Simulation summary

Na3CoMn3S8 (R-3m) was studied in r2SCAN, where its magnetic moment equals 3.59 μB per formula unit. Within BLYP, Co3MgO4 (#156) (remark: not the ground state) is found to have a magnetic moment of 8.98 μB per formula unit. Within r2SCAN, eta-Ta2N3 (#62) is found to have a magnetic moment of 0.00 μB per formula unit. Al2Be3C3 (#194) was studied in r2SCAN, where its magnetic moment equals 0.00 μB per formula unit. LaCoC2 (Amm2) was studied in r2SCAN, where its magnetic moment equals 0.00 μB per formula unit. Within r2SCAN, BaYO4B (#40) is found to have a magnetic moment of 0.00 μB per formula unit. PdBaP (#194) was studied in r2SCAN, where its magnetic moment equals 0.00 μB per formula unit. Within r2SCAN, SnAu2Mn6 (#123) is found to have a magnetic moment of 0.00 μB per formula unit. Sc2TiAl (Fm-3m) was studied in LDA (remark: other calculations of this phase find no net moment), where its magnetic moment equals 2.45 μB per formula unit. TaOI2 (#51) was studied in r2SCAN+rVV10, where its magnetic moment equals 0.00 μB per formula unit. CoNiCu4 (R-3m) was studied in WC (remark: another spin order may be lower), where its magnetic moment equals 1.62 μB per formula unit. U4PuN5 (Cm) was studied in r2SCAN, where its magnetic moment equals 0.00 μB per formula unit. Within r2SCAN+U, SrFe2S4O12 (#10) is found to have a magnetic moment of 0.00 μB per formula unit. Within r2SCAN+U, Tl2CoI4 (P21) is found to have a magnetic moment of 0.00 μB per formula unit. Within PBE, high-temperature clinopyroxene CrLiSi2O6 is found to have a magnetic moment of 0.00 μB per formula unit. GaTaTiC (#160) was studied in r2SCAN, where its magnetic moment equals 0.00 μB per formula unit. HgLiCsTe2 (#119) was studied in r2SCAN+rVV10, where its magnetic moment equals 0.00 μB per formula unit. LiZnCrF6 (P-31c) was studied in r2SCAN, where its magnetic moment equals 3.00 μB per formula unit. Cs3SbTe4 (#1) was studied in r2SCAN+rVV10, where its magnetic moment equals 0.00 μB per formula unit. Within r2SCAN, Au5Sn2 (C2/m) is found to have a magnetic moment of 0.00 μB per formula unit. La3GeN (#221) was studied in r2SCAN, where its magnetic moment equals 0.00 μB per formula unit. NiZr2P2 (#194) was studied in r2SCAN, where its magnetic moment equals 0.00 μB per formula unit. Within r2SCAN, RbAuZn (P-3m1) is found to have a magnetic moment of 0.00 μB per formula unit. Within r2SCAN+U+rVV10, Rb2VCl4 (I4/mmm) is found to have a magnetic moment of 0.00 μB per formula unit. Within SOGGA, Cu3MgO4 (#65) (remark: another spin order may be lower) is found to have a magnetic moment of 1.21 μB per formula unit. Ni3InGa3 (P-3m1) was studied in r2SCAN, where its magnetic moment equals 0.00 μB per formula unit. RuCoCuAl (P4mm) was studied in r2SCAN (remark: another spin order may be lower), where its magnetic moment equals 2.19 μB per formula unit. Au4CeSi2 (#65) was studied in LDA (VWN), where its magnetic moment equals 0.73 μB per formula unit. Nb2NaO4 (#57) was studied in r2SCAN (remark: the magnetic order is undecided), where its magnetic moment equals 0.49 μB per formula unit. YZrGe2 (Cmcm) was studied in r2SCAN+rVV10, where its magnetic moment equals 0.00 μB per formula unit. HfCs2S3 (#63) was studied in HSE06, where its magnetic moment equals 0.00 μB per formula unit. GaZn2SbN4 (#7) was studied in r2SCAN+rVV10, where its magnetic moment equals 0.00 μB per formula unit.